DFT results

According to DFT-PBE, tetragonal CsRbPdHgI₆ in P4₂/mmc has a volume of the conventional unit cell (Z = 2) of 892.7 Å³. At the PET-OMat-S (machine-learned potential) level, hexagonal Hf₆NiGa₂ in P6̄2m shows a unit cell volume of 174.3 Å³, a number of formula units Z of 1 and a volume per atom of 19.36 Å³.